{"formula": "UO2Cl", "sg": "No. 63", "xc": "r2SCAN", "total magnetic moment [μB per formula unit]": 0.00}
{"formula": "LiAl(CN2)2", "sg": "No. 58", "xc": "r2SCAN", "total magnetic moment [μB per formula unit]": 0.00}
{"formula": "Si2O3Cl2", "sg": "R-3", "xc": "r2SCAN+D4", "total magnetic moment [μB per formula unit]": 0.00}
{"formula": "WAlSi", "sg": "No. 151", "xc": "r2SCAN", "total magnetic moment [μB per formula unit]": 0.00}
{"formula": "Sr4Ni3O9", "sg": "No. 150", "xc": "r2SCAN+U", "remark": "the magnetic order is undecided", "total magnetic moment [μB per formula unit]": 0.67}
{"formula": "Mn2MoN", "sg": "P-6m2", "xc": "HSEsol", "remark": "another spin order may be lower", "total magnetic moment [μB per formula unit]": 5.79}
{"formula": "Zr2CrFe3", "sg": "No. 166", "xc": "HSE06", "remark": "not the ground state", "total magnetic moment [μB per formula unit]": 9.15}
{"formula": "GdPt7", "sg": "No. 225", "xc": "PBE", "total magnetic moment [μB per formula unit]": 6.98}
{"formula": "Ca3UZr2P6", "sg": "No. 12", "xc": "r2SCAN", "total magnetic moment [μB per formula unit]": 0.00}
{"formula": "NbNiGa", "sg": "No. 187", "xc": "r2SCAN", "total magnetic moment [μB per formula unit]": 0.00}
{"formula": "CoAg6", "sg": "No. 166", "xc": "r2SCAN", "remark": "another spin order may be lower", "total magnetic moment [μB per formula unit]": 1.88}
{"formula": "K2SrWO5", "sg": "No. 129", "xc": "r2SCAN", "total magnetic moment [μB per formula unit]": 0.00}
{"formula": "Sr2NiF6", "sg": "P-3m1", "xc": "PBEsol+U", "remark": "another spin order may be lower", "total magnetic moment [μB per formula unit]": 2.00}
{"formula": "Cs2CuNbSe4", "sg": "No. 70", "xc": "PBE", "total magnetic moment [μB per formula unit]": 0.00}
{"formula": "HfZrRu2", "sg": "No. 225", "xc": "r2SCAN", "total magnetic moment [μB per formula unit]": 0.00}
{"formula": "KPr2AgS4", "sg": "Cmcm", "xc": "r2SCAN+rVV10", "remark": "4f moments left out", "total magnetic moment [μB per formula unit]": 0.00}
{"formula": "BaPrAlO4", "sg": "Fmm2", "xc": "PBEsol", "remark": "another spin order may be lower", "total magnetic moment [μB per formula unit]": 2.00}
{"formula": "Mg4Mn4Si3Ge", "sg": "No. 107", "xc": "rev-vdW-DF2", "remark": "not the ground state", "total magnetic moment [μB per formula unit]": 7.3}
{"formula": "InTaN", "sg": "Pmc21", "xc": "r2SCAN", "total magnetic moment [μB per formula unit]": 0.00}
{"formula": "SbSiTe3", "sg": "No. 148", "xc": "r2SCAN+rVV10", "total magnetic moment [μB per formula unit]": 0.00}
{"formula": "Ti5Co", "sg": "No. 123", "xc": "r2SCAN", "total magnetic moment [μB per formula unit]": 0.34}
{"formula": "Na3PuTi2Te6", "sg": "C2/m", "xc": "r2SCAN+rVV10", "total magnetic moment [μB per formula unit]": 7.00}
{"formula": "Sc6GeTe5", "sg": "C2/m", "xc": "r2SCAN", "total magnetic moment [μB per formula unit]": 0.00}
{"formula": "Na2SbAsO6", "sg": "No. 146", "xc": "r2SCAN+rVV10", "total magnetic moment [μB per formula unit]": 0.00}
{"formula": "MnNi6Co", "sg": "Amm2", "xc": "r2SCAN+rVV10", "remark": "another spin order may be lower", "total magnetic moment [μB per formula unit]": 9.58}
{"formula": "Cu2In2Se3S", "sg": "No. 5", "xc": "r2SCAN", "total magnetic moment [μB per formula unit]": 0.00}
{"formula": "cesium copper tribromide", "sg": "No. 194", "xc": "PBEsol", "remark": "doubtful; another spin order may be lower", "total magnetic moment [μB per formula unit]": 0.62}
{"formula": "potassium tetrathiovanadate", "sg": "No. 62", "xc": "r2SCAN+rVV10", "total magnetic moment [μB per formula unit]": 0.00}
{"formula": "Cu2BeSiSe2S2", "sg": "No. 7", "xc": "HSE06", "total magnetic moment [μB per formula unit]": 0.00}
{"formula": "Ge2V3S6", "sg": "No. 148", "xc": "r2SCAN", "total magnetic moment [μB per formula unit]": 0.00}
{"formula": "Li2CdSnSe4", "sg": "No. 31", "xc": "r2SCAN+rVV10", "total magnetic moment [μB per formula unit]": 0.00}
{"formula": "MnPtO4", "sg": "No. 2", "xc": "vdW-DF-cx", "total magnetic moment [μB per formula unit]": 0.00}